Computed values

formula & space group & theory & result \\
\hline
BaZnO2 & Pnma & r2SCAN & mean phonon frequency (Ba) 105 cm-1; mean phonon frequency (Zn) 174 cm-1; mean phonon frequency (O) 348 cm-1 \\
vanadium dioxide(A) & P4/ncc, tetragonal & r2SCAN+U & mean phonon frequency (V) 334 cm-1; mean phonon frequency (O) 444 cm-1 \\
F3 Fe1 K2 O4 S1 & Pbcn, orthorhombic & r2SCAN+U & mean phonon frequency (K) 116 cm-1; mean phonon frequency (Fe) 270 cm-1; mean phonon frequency (S) 678 cm-1; mean phonon frequency (O) 504 cm-1; mean phonon frequency (F) 272 cm-1 \\
Ba2 O8 P2 Pd1 & C2/m, monoclinic & r2SCAN & mean phonon frequency (Ba) 102 cm-1; mean phonon frequency (Pd) 192 cm-1; mean phonon frequency (P) 632 cm-1; mean phonon frequency (O) 493 cm-1 \\
C15b YMgNi$_4$ & - & r2SCAN & mean phonon frequency (Y) 156 cm-1; mean phonon frequency (Mg) 237 cm-1; mean phonon frequency (Ni) 184 cm-1 \\
wurtz-stannite Li$_2$CdGeO$_4$ & - & r2SCAN & mean phonon frequency (Li) 428 cm-1; mean phonon frequency (Cd) 122 cm-1; mean phonon frequency (Ge) 294 cm-1; mean phonon frequency (O) 452 cm-1 \\
NaClO$_2$·3H$_2$O & P$\bar{1}$, triclinic & r2SCAN+rVV10 & mean phonon frequency (Na) 199 cm-1; mean phonon frequency (H) 1698 cm-1; mean phonon frequency (Cl) 269 cm-1; mean phonon frequency (O) 363 cm-1 \\
La3 O16 V4 Y1 & C222, orthorhombic & r2SCAN & mean phonon frequency (La) 141 cm-1; mean phonon frequency (Y) 163 cm-1; mean phonon frequency (V) 426 cm-1; mean phonon frequency (O) 415 cm-1 \\
thortveitite-type cadmium pyrovanadate & - & r2SCAN & mean phonon frequency (Cd) 122 cm-1; mean phonon frequency (V) 411 cm-1; mean phonon frequency (O) 415 cm-1 \\
Zn3Mn9O16 & P-4m2 & r2SCAN+U & mean phonon frequency (Zn) 181 cm-1; mean phonon frequency (Mn) 271 cm-1; mean phonon frequency (O) 446 cm-1 \\
Al3 Ga1 O6 & R$\bar{3}$, rhombohedral & r2SCAN & mean phonon frequency (Ga) 251 cm-1; mean phonon frequency (Al) 427 cm-1; mean phonon frequency (O) 529 cm-1 \\
FrLiPo & P4/nmm & r2SCAN+rVV10 & mean phonon frequency (Fr) 42 cm-1; mean phonon frequency (Li) 246 cm-1; mean phonon frequency (Po) 57 cm-1 \\
Cr1 Cu3 S4 & P$\bar{4}$3m, cubic & r2SCAN & mean phonon frequency (Cu) 135 cm-1; mean phonon frequency (Cr) 285 cm-1; mean phonon frequency (S) 274 cm-1 \\
Cs$_3$NpO$_4$(OH)$_2$·3H$_2$O & C2/c, monoclinic & r2SCAN & mean phonon frequency (Cs) 61 cm-1; mean phonon frequency (Np) 156 cm-1; mean phonon frequency (O) 350 cm-1; mean phonon frequency (H) 1664 cm-1 \\
Ag1 Cu2 S4 Sb1 & I$\bar{4}$2m, tetragonal & r2SCAN & mean phonon frequency (Ag) 70 cm-1; mean phonon frequency (Cu) 108 cm-1; mean phonon frequency (Sb) 143 cm-1; mean phonon frequency (S) 242 cm-1 \\
Nb2 O12 P3 & C2/c, monoclinic & r2SCAN & mean phonon frequency 484 cm-1; Debye temperature of the mean phonon frequency 929 K; widest phonon gap 195 cm-1; zero point energy 90.1 meV/atom; isochoric specific heat at 298 K 0.589 J/(g K) \\